Simulation summary

crystal  symmetry  theory  ε_1 at 633 nm  imaginary part of the relative permittivity at 633 nm
Ni7Sn3  C2/m, monoclinic  r²SCAN  -7.1  16
MgMnO4  C2221, orthorhombic  r2SCAN+U  6.6  1.8
Mg2Au2Al3  C2/m, monoclinic  r²SCAN  -9.6  24
ordered Ta5Se0.5S1.5  P4mm, tetragonal  r2SCAN+rVV10  -0.14  21
Sr2Cu6P5  I4/mmm, tetragonal  r²SCAN  10  12
Nb4CuGaC2  P-6m2, hexagonal  r²SCAN  2.3  16
Ir  P42/mnm, tetragonal  r²SCAN  -22  46
YPt4In6  I-42m, tetragonal  r²SCAN  17  18